Calculated properties

Q: What does DFT-HSE06 give for CsTlCoCl4 (P21/m, no. 11)?
A: The theoretical minimum direct band gap is 4.21 eV and the theoretical band gap in the presence of spin-orbit coupling is 4.13 eV.

Task: estimate the DFT-r2SCAN result for SrPtPuO6 (P-31c, no. 163).
Answer: magnetization 0.17 T